First-principles data

DFT-r2SCAN predicts that CaLa3Sn2 (Ibam) has a minimum calcium–tin bond distance d_min of 3.34 angstrom, a minimum lanthanum–tin bond distance d_min of 3.34 angstrom and a smallest lanthanum–lanthanum separation d_min of 3.36 angstrom.
DFT-r2SCAN gives La4RuSn8 (Pmm2) an atomic volume of 28.5 Å³ per atom.
DFT-r2SCAN predicts that Fe3Al2Ge (P6_3/mmc) has an iron electric field gradient (Vzz) of -6.40 ×10²¹ V/m², a ηQ(Fe) of 0.15, an aluminum electric field gradient (Vzz) of -1.60 ×10²¹ V/m², a ηQ(Al) of 0.00, an absolute value of the nuclear quadrupole coupling constant of aluminum of 5.68 MHz and a max. NQR freq. (Al) of 1.70 MHz.
DFT-r2SCAN predicts that W4Cr9 (R-3m) has a 11 component of the elastic stiffness tensor in Voigt notation of 413 GPa, a 12 component of the elastic stiffness tensor in Voigt notation of 220 GPa, a 13 component of the elastic stiffness tensor in Voigt notation of 164 GPa, a 33 component of the elastic stiffness tensor in Voigt notation of 461 GPa, a 44 component of the elastic stiffness tensor in Voigt notation of 97.5 GPa and a 14 component of the elastic stiffness tensor in Voigt notation of 14.0 GPa.
DFT-r2SCAN gives In3O2F5 (Pnma) (remark: without LO-TO splitting) a highest-frequency Γ mode without LO–TO splitting of 626 cm-1.
r2SCAN+rVV10 predicts that the (20-1) surface of C8H14N2O9Sr (C2/c) (ending in O (out of H2O) over C, C, H2O, HO2, C, H, N, HO, C, SrC2H4O, C, HO, N, H, C, HO2, H2O, C, C, H2O and HO2, from the bulk band edges) has a surface ionization potential (IP) of 6.74 eV.
DFT-r2SCAN predicts that Pr2Co2SnC (Immm) (remark: 4f moments left out) has a net spin moment of 0.00 Bohr magnetons per atom.
DFT-r2SCAN gives SrSi(AsO4)2 (C2/m) a strontium electric field gradient (Vzz) of -8.30 ×10²¹ V/m², a ηQ(Sr) of 0.26, an absolute value of the nuclear quadrupole coupling constant of strontium of 61.2 MHz, a max. NQR freq. (Sr) of 10.1 MHz, a silicon electric field gradient (Vzz) of -1.87 ×10²¹ V/m² and a ηQ(Si) of 0.20.
r2SCAN+rVV10 shifted to the HSE06 gap gives HgSb2S4 (C2/m) a theoretical energy difference ΔE (absorption onset minus band gap) of 0.48 eV, an optical absorption edge at 10 μm⁻¹ (direct transitions only) of 2.43 eV, a linear absorption coefficient (direct transitions, 589 nm) of 0.32 per μm and an ideal PCE at 0.5 μm absorber thickness (direct transitions only) of 15.2 %.
DFT-r2SCAN predicts that Sr3Ca3GeS8 (R-3m) has a lowest optical phonon frequency at Γ (imaginary shown as negative) of 73.76 cm-1.
r2SCAN+U gives Ca2VO3 (Immm) (at a temperature of 300 K) a frequency at 50% cumulative lattice thermal conductivity of 91 cm-1 and a frequency at 90% cumulative lattice thermal conductivity of 243 cm-1.
r2SCAN+rVV10 predicts that 2H-molybdenum diselenide (P6_3/mmc) (at a temperature of 300 K) has a cubic anharmonic force as a percentage of the harmonic force at classical thermal displacements of 12, a percent of heat-carrying phonon scattering due to four-phonon processes of 3 and a percentage contribution of tunneling to thermal conductivity of 0.00.
DFT-r2SCAN gives α-SrSiO3 (C2/c) a minimum distance from Sr to its nearest neighbors of 2.458 angstrom and a longest Sr–X distance (X = first-shell neighbor) of 2.738 angstrom.
r2SCAN+U predicts that RbCr(C2O4)2·2H2O (C2/m) has an averaged Rb self-IFC of 30 N/m, an averaged Cr self-IFC of 444 N/m, an averaged H self-IFC of 237 N/m, an averaged C self-IFC of 860 N/m and an averaged O self-IFC of 461 N/m.
DFT-r2SCAN predicts that Ag3BiTe3 (R-3) has an atomic volume of 28.8 Å³ per atom.
DFT-r2SCAN gives CuAlW2O8 (P2/c) a 11 component of the elastic stiffness tensor in Voigt notation of 321 GPa, a 12 component of the elastic stiffness tensor in Voigt notation of 136 GPa, a 13 component of the elastic stiffness tensor in Voigt notation of 136 GPa, a 22 component of the elastic stiffness tensor in Voigt notation of 293 GPa, a 23 component of the elastic stiffness tensor in Voigt notation of 141 GPa and a 33 component of the elastic stiffness tensor in Voigt notation of 277 GPa.
DFT-r2SCAN predicts that Sc2TiCoPd8 (P4/mmm) (remark: the magnetic order is undecided) has a maximum on-site magnetic moment of 1.91 μB, a saturation magnetic polarisation Js of 0.12 T and a modulus of the electron spin polarization P(EF) of 37 %.
DFT-PBEsol gives NbZrGe2As2 (P4mm) a C33 of 294.1 GPa, a C44 of 71.02 GPa, a VRH Poisson's ratio of 0.230, a polycrystalline longitudinal elastic wave velocity vl of 5.824 km s⁻¹, a transverse elastic wave velocity in the polycrystal of 3.448 km s⁻¹ and a θD from the mean sound velocity of 438.2 K.
DFT-PBEsol gives ordered Hf0.5Zr0.5O2 (Pmmn) (shear strain of +2.25% between the [010] and [100] directions) a lowest optical phonon frequency at Γ (imaginary shown as negative) of 36.81 cm-1, a mean phonon thermal conductivity κph at a temperature of 300 K of 3.336 W m⁻¹ K⁻¹ and a κl,avg (300 K, no isotope scattering) of 3.340 W m⁻¹ K⁻¹.
DFT-r2SCAN gives diffusion of interstitial Ga in hexagonal lanthanum oxide (singly positive) a migration energy in the (0 0 1) plane of 1.67 eV and a three-dimensional diffusion barrier (upper limit) of 1.80 eV.
DFT-r2SCAN gives Mn2C (P-31m) a theoretical energy band gap of 0.00 eV.
r2SCAN+rVV10 predicts that AlTi3N4 (Pm-3m) has a modulus of elasticity in shear of 205 GPa and a Young's modulus of elasticity of 497 GPa.
DD-r2SCANH predicts that ordered Zr0.75Ti0.25O2 (P-43m) (+2.4% biaxial strain parallel to (001), zero out-of-plane strain) has a theoretical energy band gap of 5.42 eV.
r2SCAN+rVV10 gives C20H32O2Si4 (P-1) an effective electron mass at 10° to the [101] direction of 12 mₑ, a mn* at 25° to the bc-plane normal of 16 mₑ and an electron effective mass at 19° from the b axis of 39 mₑ.
rVV10 predicts that C2I4O2Pt2 (C2/c) (under biaxial strain of -2.25% in the (001) plane) has an atomic volume of 27.9 Å³ per atom.
DFT-r2SCAN predicts that Hf2Ni3Al (P6_3/mmc) has a 450 nm reflectance of 60 %, a 550 nm reflectance of 58 %, a 633 nm reflectance of 56 % and a 650 nm reflectance of 55 %.
DFT-r2SCAN gives Y2BiO2 (I4/mmm) an atomic volume of 20.2 Å³ per atom.
r2SCAN+rVV10 predicts that ordered Ba0.5Ca0.5As (P-6m2) has an energy above the convex hull of 2 meV/atom, a cohesive energy of the solid of 3.94 eV/atom and a calculated density of 4.37 g/cm3.
DFT-r2SCAN predicts that Ti8AuSn2 (C2/m) has a Ti 3d partial density of states at the Fermi level per eV per Ti atom of 0.80, an Au 5d partial density of states at the Fermi level per eV per Au atom of 0.067, a Sn 5s partial density of states at the Fermi level per eV per Sn atom of 0.016 and a Sn 5p partial density of states at the Fermi level per eV per Sn atom of 0.11.
vdW-DF-cx gives a (111) slab of Pd6Zn2B (thickness ≈ 9 Å, indices referred to the ordered cell, Rh substituted for the outermost Pd) a work function Φ of 4.80 eV.
r2SCAN+rVV10 predicts that Pd2Te3 (P-3m1) has a minimum palladium–tellurium bond distance d_min of 2.72 angstrom.
r2SCAN with HSE06 band edges predicts that a Ga_i center in Ca3Ga2P4 (C2/c) (under the most favorable growth conditions for the defect) has a formation energy in the +3 charge state with the Fermi level at the valence band maximum of 0.86 eV, a formation energy in the +2 charge state with the Fermi level at the valence band maximum of 1.19 eV and a formation energy in the +1 charge state with the Fermi level at the valence band maximum of 1.62 eV.